DFT results

## La2O(IO3)(IO4) (Pc)
r2SCAN+rVV10 results
cell volume V: 723.8 Å³
number of atoms in the cell: 48
volume per atom: 15.08 Å³

## LaMn2SbAs (Cmcm)
PET-OMat-S (machine-learned potential) results
remark: doubtful: it relaxed to a cell whose proportions differ from the given one's by over 8%
conventional cell volume (Z = 4): 402.5 Å³

## B2 VTc
PBEsol results
volume of the conventional unit cell: 26.68 Å³
number of atoms in the cell: 2

## ordered Mg0.5Hg0.5Te (P-4m2)
B3LYP+SOC results
conventional cell volume: 144.1 Å³
number of atoms in the cell: 4

## AcTcGe (P4/nmm)
r2SCAN results
cell volume V: 145.5 Å³
number of formula units Z: 2
volume per atom: 24.25 Å³

## Sr2Zn2As3 (C2/m)
r2SCAN results
conventional cell volume (28 atoms): 672.0 Å³

## CaGe2O5 (Pbca)
r2SCAN results
unit cell volume: 693.8 Å³
number of formula units Z: 8

## ReWS2Se2 (P3m1)
PBE+D3(BJ) results
volume of the unit cell (Z = 1): 110.0 Å³
volume per atom: 18.34 Å³

## SnGeSi2O8 (Pmmm)
PBE+D3 results
conventional cell volume: 115.9 Å³
number of atoms in the cell: 12

## RaHBr (P4/nmm)
r2SCAN+rVV10 results
volume of the conventional unit cell: 162.9 Å³
number of formula units Z: 2

## RbScS2 (P-3m1)
r2SCAN results
unit cell volume: 98.52 Å³
number of atoms in the cell: 4
volume per atom: 24.63 Å³

## Nb4N2PAs (P-6m2)
MACE-MPA-0 (machine-learned potential) results
unit cell volume (8 atoms): 108.1 Å³

## Hg4SeS3 (Pmm2)
Stillinger-Weber (force field) results
cell volume V: 206.7 Å³
number of formula units Z: 1

## LiCdInSe3 (Cm)
PBEsol results
unit cell volume (Z = 2): 317.9 Å³

## LaYIr2B2N2 (P4mm)
r2SCAN results
cell volume (Z = 1): 108.8 Å³

## SnReS4 (P-6m2)
PBE+D3(BJ) results
conventional cell volume (Z = 1): 117.8 Å³